Al31Au [Pm-3m, no. 221] / r2SCAN meta-GGA / cell volume (32 atoms) 513.6 Å³
NaAlS2 [P-3m1] / PET-OMat-S (machine-learned potential) / cell volume (Z = 1) 73.38 Å³ / volume per atom 18.35 Å³
BaRh2Si2 [I4/mmm, no. 139] / DFT (PBE) / cell volume (Z = 2) 207.0 Å³
B4Cr2InV [Pmmm, no. 47] / HSE06 hybrid DFT / cell volume (8 atoms) 75.50 Å³
AgAuPt2Zr8 [I4/mmm, no. 139] / r2SCAN meta-GGA / cell volume (24 atoms) 494.7 Å³
BiGeIn [Pnma, no. 62] / r2SCAN meta-GGA / cell volume 315.6 Å³ / number of formula units Z 4
O4SiTi [F-43m, no. 216] / DFT (PBE) / cell volume 501.6 Å³ / number of atoms in the cell 24 / volume per atom 20.90 Å³
RbLi2Bi [Fm-3m] / PET-OMAD-S (machine-learned potential) / cell volume 415.7 Å³ / number of atoms in the cell 16 / volume per atom 25.98 Å³
Zr3FeCu [C2/m] / r2SCAN meta-GGA / cell volume (20 atoms) 368.1 Å³
InSbTe2 [R-3m, no. 166] / BEEF-vdW / cell volume (hexagonal axes) 413.9 Å³ / number of atoms in the cell 12
K3SbSe3S [Cc] / r2SCAN+rVV10 / cell volume (32 atoms) 982.1 Å³ / volume per atom 30.69 Å³
Br2Cl6Cs3Ge2Rb [Amm2, no. 38] / HSE06 hybrid DFT / cell volume (28 atoms) 994.1 Å³
Ga3AlPSb3 [Cm] / DFT (PBEsol) / cell volume 421.4 Å³ / number of formula units Z 2 / volume per atom 26.34 Å³
NbAuAl [P63/mmc] / HSE12 / cell volume (Z = 2) 99.42 Å³
As4GeSnZn2 [I-42m, no. 121] / DFT (PBEsol) / cell volume (16 atoms) 379.0 Å³ / volume per atom 23.69 Å³
MnP-type WP [Pnma] / MACE-MPA-0 (machine-learned potential) / cell volume 116.9 Å³ / number of atoms in the cell 8 / volume per atom 14.61 Å³
Au3Ta [Pm-3m, no. 221] / mBEEF / cell volume 68.32 Å³ / number of atoms in the cell 4 / volume per atom 17.08 Å³
Br4HgK2 [C2/m, no. 12] / r2SCAN meta-GGA / cell volume 478.3 Å³ / number of atoms in the cell 14
Cd5STe3Se [Pm] / Stillinger-Weber (force field) / cell volume 614.3 Å³ / number of formula units Z 2
AcAlK2Se4 [P2/m, no. 10] / MACE-MPA-0 (machine-learned potential) / cell volume 241.1 Å³ / number of atoms in the cell 8
beta-O2Sb / r2SCANh / cell volume 305.8 Å³ / number of atoms in the cell 24
Mo3Au [Pm-3n] / r2SCAN meta-GGA / cell volume 127.2 Å³ / number of formula units Z 2
Y5Te4Se4 [P2/m] / r2SCAN+rVV10 / cell volume (Z = 1) 411.4 Å³ / volume per atom 31.65 Å³
NiAgCu3 [Cm] / MACE-MPA-0 (machine-learned potential) / cell volume (10 atoms) 130.0 Å³
Ni2O6TiZr [R3, no. 146] / DFT (PBEsol) / cell volume (hexagonal axes) 312.2 Å³ / number of formula units Z 3
FePt3 [P4/mmm, no. 123] / DFT-LDA / cell volume 56.00 Å³ / number of formula units Z 1
Co4Ir5Ni [R3m, no. 160] / r2SCAN meta-GGA / cell volume (hexagonal axes, Z = 3) 384.3 Å³
Fr2Rb2V3F10 [I4/mmm] / r2SCAN+U / cell volume 576.0 Å³ / number of formula units Z 2
Fe3H22Mg4Mn4 [P-43m, no. 215] / r2SCAN meta-GGA / cell volume (Z = 1) 248.8 Å³
RbS [Pbam, no. 55] / r2SCAN+rVV10 / cell volume (8 atoms) 229.5 Å³
ZrS4Cl6 [P-1] / r2SCAN+rVV10 / cell volume 281.6 Å³ / number of formula units Z 1
Ba3MgN [P63/mmc, no. 194] / r2SCAN+rVV10 / cell volume (Z = 2) 384.3 Å³ / volume per atom 38.43 Å³